At the r²SCAN level, Li4Zn3O5 (C2, monoclinic) (temperature: 300, carriers: holes, doping: 19) shows a second-best-axis μp at 300 K computed with AMSET of 7 cm² V⁻¹ s⁻¹, a Fröhlich scattering fraction for holes in the impurity-free crystal at 300 K of 95 %, a hole drift mobility μ computed using AMSET at a carrier density of 10¹⁹ cm⁻³ and 300 K of 7 cm² V⁻¹ s⁻¹, a hole conductivity σp from AMSET (10¹⁹ holes/cm³, 300 K) of 12 S/cm, a p-type zT_max at 300 K for an assumed κ_lat of 0.22 and a DP constant for holes of 0.8 eV. At the AMSET (r²SCAN's bands fitted to HSE06's, with spin-orbit coupling) level, gamma-PdCl2 (temperature: 300, bands: hse06, carriers: holes, doping: 19) shows a second-best-axis μp at 300 K computed with AMSET of 71 cm² V⁻¹ s⁻¹, a Fröhlich scattering fraction for holes in the impurity-free crystal at 300 K of 86 %, a Fröhlich scattering rate for holes in the pristine material at 300 K of 13.3 per ps, a hole conductivity σp from AMSET (10¹⁹ holes/cm³, 300 K) of 35 S/cm and a Seebeck coefficient calculated with AMSET at 300 K and a hole concentration of 10¹⁹ cm⁻³ of 389 μV K⁻¹. According to r²SCAN, ThH2I2 (P-3m1, trigonal) (temperature: 300, carriers: holes, doping: 19) has a second-best-axis μp at 300 K computed with AMSET of 43 cm² V⁻¹ s⁻¹, a Fröhlich scattering fraction for holes in the impurity-free crystal at 300 K of 95 %, a hole drift mobility μ computed using AMSET at a carrier density of 10¹⁹ cm⁻³ and 300 K of 43 cm² V⁻¹ s⁻¹, a hole conductivity σp from AMSET (10¹⁹ holes/cm³, 300 K) of 69 S/cm, a p-type zT_max at 300 K for an assumed κ_lat of 0.23 and a DP constant for holes of 3.3 eV.